| compound | space group | theory | result |
|---|---|---|---|
| Ba$_{2}$Au$_{6}$AlGe | Immm, orthorhombic | DFT-r2SCAN | Im ε$_{inter}$ at ħω = 3 eV 9.7; Im ε$_{inter}$ at ħω = 5 eV 5.1 |
| GdIr3B2 | P6/mmm | DFT-r2SCAN | Im ε$_{inter}$ at ħω = 0.5 eV 13; Im ε$_{inter}$ at ħω = 0.75 eV 13; Im ε$_{inter}$ at ħω = 1 eV 16; Im ε$_{inter}$ at ħω = 1.25 eV 21; Im ε$_{inter}$ at ħω = 1.5 eV 20; Im ε$_{inter}$ at ħω = 2 eV 19 |